First-principles data

We ran GFN1-xTB (tight binding) on Al3InP4 (P-43m, no. 215) and found that its volume of the unit cell is 181.2 Å³, its number of formula units Z is 1 and its volume per atom is 22.65 Å³. When magnesium bromide (R-3m, no. 166) is calculated with PBEsol+D3(BJ), the cell volume (hexagonal axes) is 224.1 Å³ and the number of formula units Z is 3. We ran r2SCAN on Sn3TeSeI2 (Cm, no. 8) and found that its conventional cell volume (Z = 2) is 519.7 Å³ and its volume per atom is 37.12 Å³. We ran r²SCAN+U on MnFeF4 (I41md, no. 109) and found that its unit cell volume (24 atoms) is 305.5 Å³ and its volume per atom is 12.73 Å³. We ran PBEsol on InGa4AlAs5N (P3, no. 143) and found that its cell volume (12 atoms) is 252.5 Å³. When BeZnSe2 (P-4m2, no. 115) is calculated with MACE-MPA-0 (machine-learned potential), the unit cell volume is 81.85 Å³ and the number of atoms in the cell is 4. When L12 ScGa3 is calculated with r2SCAN, the volume of the unit cell (Z = 1) is 67.67 Å³ and the volume per atom is 16.92 Å³. When Nd2ScNO3 (I4mm, no. 107) is calculated with PBEsol, the unit cell volume (Z = 2) is 193.0 Å³ and the volume per atom is 13.79 Å³.